Calculated properties

GGA-PBEsol run on CsTaOBrCl3 [P1] finished: bulk modulus B_0 = 10 GPa
r²SCAN run on Co2NiAl4 [I4/mmm] (remark: the magnetic order is undecided) finished: largest atomic magnetic moment = 0.72 μB, J_s = 0.00 T, absolute spin polarisation at the Fermi level = 0.00 %, lowest energy among non-FM spin configurations, referenced to FM = -4 meV per magnetic atom
r²SCAN run on Ni2ZnGa2 [P-3m1] finished: interband contribution to ε_2 at 0.5 eV = 33, interband contribution to ε_2 at 0.75 eV = 22, interband contribution to ε_2 at 1 eV = 13, interband contribution to ε_2 at 1.25 eV = 16, interband contribution to ε_2 at 1.5 eV = 16, interband contribution to ε_2 at 2 eV = 9.3
r²SCAN+rVV10 with HSE06 band edges run on hexagonal Ho(10-10) on a cubic BaSnO3(100) substrate (remark: this method failed a lab check: a barrier's change between two metals on one substrate; 4f levels left out) finished: electron injection barrier = -0.94 eV, hole injection barrier = 3.52 eV
r²SCAN run on W3Pb [P2_1/m] finished: calculated band gap E_g = 0.0 eV
r²SCAN with HSE06 band edges run on Sr4Bi2O9 [P2_1/c], Sn(Bi), Wyckoff position 2b (0.5, 0, 0), chemical potentials fixed by the host's decomposition products (remark: further charges may be stable) finished: E_form (E_F at midgap) = 1.36 eV
HSE run on NiAg3 [I4/mmm] finished: calculated band gap E_g = 0.0 eV
phonons at Γ and the response to a field (r²SCAN) run on Ag2AuGe2Si3P6 [Cm] finished: static dielectric constant ε_s (AMSET input) = 19.9, effective polar optical phonon energy ħω_po = 16 meV